Computed values

## Co3Y2Ge (space group P6_3/mmc, #194)
r2SCAN results
principal EFG component V_zz at the Y site: -2.17 ×10²¹ V/m²
Y quadrupolar asymmetry parameter η_Q: 0.00
principal EFG component V_zz at the Co site: -1.06 ×10²¹ V/m²
Co quadrupolar asymmetry parameter η_Q: 0.66
abs(C_Q) for Co: 10.8 MHz
max. NQR freq. (Co): 2.21 MHz